Sc(IO₃)₃ (R3̄)
functional: r²SCAN+rVV10
static dielectric constant: 12

ordered Ge₀.₂₅Sn₀.₂₅Si₀.₅O₂ (Immm)
functional: DFT-PBE
static dielectric constant: 16

Ga₂AlN₃ (P3m1)
functional: DFT-PBEsol
static dielectric constant: 10

SbAsF₆ (Fdd2)
functional: DFT (r2SCAN)
static dielectric constant: 6

H2CdO2 (P-3m1), -1.5% uniaxial strain along [0001]
functional: r²SCAN+D3(BJ)-ATM
static dielectric constant: 8

ZrS3 (P21/m)
functional: r²SCAN+rVV10
static dielectric constant: 10

w-BN, +1% (101̄0) biaxial strain
functional: DFT-PBEsol
static dielectric constant: 7
experimental value: unstrained BN (phase not stated): static permittivity 4.2 (ceramic, 298 K, at 1 MHz)

Li₅Nb₅W₃O₂₄ (R3)
functional: DFT (r2SCAN)
static dielectric constant: 34

TlBaI₃ (P4/nmm)
functional: r²SCAN+rVV10
static dielectric constant: 12

beta-UO₂(SO₄)
functional: DFT (r2SCAN)
static dielectric constant: 9

Li2ZrTeO6 (R3)
functional: DFT (r2SCAN)
static dielectric constant: 20

Ca2PbSnSe4 (Cmmm)
functional: r²SCAN+rVV10
static dielectric constant: 86

KTaW₂O₉ (Cm)
functional: DFT (r2SCAN)
static dielectric constant: 68

rhombohedral WS₂
functional: r²SCAN+rVV10
static dielectric constant: 11

Cd₂P₃I (C2/c)
functional: DFT-PBEsol
static dielectric constant: 19

hexagonal GaTe (P6₃/mmc)
functional: r²SCAN+rVV10
static dielectric constant: 10
experimental value: GaTe (C2/m): static permittivity 9.7 (along c)

AgGaGeSe₄ (I4̄)
functional: DFT (r2SCAN)
static dielectric constant: 10

YScGaN₃ (P3m1)
functional: DFT-PBEsol
static dielectric constant: 51

3R-MoSSe, under uniaxial strain of +1% in the [112̄0] direction
functional: PBE+D3(BJ)
static dielectric constant: 14

Sr₂GaNbO₆ (I4/m)
functional: DFT (r2SCAN)
static dielectric constant: 30

ordered ZnS₀.₇₅Se₀.₂₅ (Pm)
functional: DFT-PBEsol
static dielectric constant: 9

rhombohedral LaAlO3 (R-3c), +3% uniaxial strain along [0001], other dimensions held
functional: DFT-PBEsol
static dielectric constant: 34
experimental value: unstrained LaAlO3 (R-3c): static permittivity 24 (single crystal, 300 K, at 10 GHz)

cubic CsSnBr₃
functional: r²SCAN+rVV10
static dielectric constant: 61

Rb2PbF6 (P63mc)
functional: DFT (r2SCAN)
static dielectric constant: 7

Rb3TeO4F (P-43m)
functional: DFT (r2SCAN)
static dielectric constant: 6

KSnBr₃ (R3c)
functional: r²SCAN+rVV10
static dielectric constant: 20

K₂PdF₆ (Fm3̄m)
functional: DFT-PBEsol
static dielectric constant: 7

NaTaSe₃ (R3c)
functional: DFT-PBEsol
remark: doubtful
static dielectric constant: 78

KTa(PO₄)₂ (C2/m)
functional: r²SCAN+rVV10
static dielectric constant: 9

ferruccite (NaBF4) (Cmcm)
functional: DFT (r2SCAN)
static dielectric constant: 4

beta-Si₃N₄ (P6₃/m), -0.8% (112̄0) biaxial strain
functional: DFT-PBEsol
static dielectric constant: 8
experimental value: unstrained Si3N4 (β, P63/m): static permittivity 7.9 (ceramic, 298 K)

elpasolite Cs₂LiYCl₆ (Fm3̄m)
functional: r²SCAN+rVV10
static dielectric constant: 8